Task: estimate the DFT (LDA) result for spinel Ni₂GeO₄ (remark: doubtful; other calculations of this phase find no net moment).
Answer: total magnetic moment 4.00 μB per formula unit

Task: estimate the r2SCAN+rVV10 result for LiAl7As6S2 in Pmc21.
Answer: total magnetic moment 0.00 μB per formula unit

Task: estimate the SOGGA result for RbKNaCuF₆ in No. 216 (remark: another spin order may be lower).
Answer: total magnetic moment 2.0 μB per formula unit

Q: What does DFT (r2SCAN) give for MnVO₄ in No. 65?
A: The total magnetic moment is 4.00 μB per formula unit.

Q: What does DFT (r2SCAN) give for K2Be2MnTe4 in I222?
A: The total magnetic moment is 0.00 μB per formula unit.

Task: estimate the r2SCAN+rVV10 result for RbKCuVSe₄ in No. 22.
Answer: total magnetic moment 0.00 μB per formula unit

Q: What does DFT (r2SCAN) give for Na₃Tl₃CoO₄ in No. 186 (remark: another spin order may be lower)?
A: The total magnetic moment is 3.00 μB per formula unit.

Task: estimate the BLYP result for Ca₂LuCo₇P₃ in No. 119 (remark: another spin order may be lower).
Answer: total magnetic moment 1.39 μB per formula unit

Q: What does DFT (r2SCAN) give for K₂AgRhF₆ in No. 146?
A: The total magnetic moment is 0.00 μB per formula unit.

Task: estimate the DFT (r2SCAN) result for FeNi₅Pt₂ in No. 55.
Answer: total magnetic moment 7.88 μB per formula unit

Task: estimate the DFT (r2SCAN) result for Y₂ScRh₃Ni₆ in No. 12 (remark: another spin order may be lower).
Answer: total magnetic moment 3.42 μB per formula unit

Q: What does DFT (r2SCAN) give for Ti₂VTe₄ in No. 2 (remark: another spin order may be lower)?
A: The total magnetic moment is 2.00 μB per formula unit.

Q: What does r2SCAN+rVV10 give for Ba₂BiFeS₅ in No. 62?
A: The total magnetic moment is 0.00 μB per formula unit.

Q: What does r2SCAN+rVV10 give for Mg₂RhGe in No. 194?
A: The total magnetic moment is 0.00 μB per formula unit.

Q: What does DFT (r2SCAN) give for Ti₆RhGa in No. 210?
A: The total magnetic moment is 0.00 μB per formula unit.

Q: What does SOGGA give for Y₄HfTiIr₂Si₄ in No. 121 (remark: doubtful)?
A: The total magnetic moment is 0.00 μB per formula unit.